| compound | space group | theory | incompressibility [GPa] |
|---|---|---|---|
| orthorhombic DyAsTe | Pnma | DFT (r2SCAN) | 71 |
| triclinic W2AgYO8 | P-1 | DFT (r2SCAN) | 92 |
| tetragonal Ag4Pt4Pd | I4/mmm | DFT (r2SCAN) | 168 |
| RbPtSb | P213 | DFT (r2SCAN) | 48 |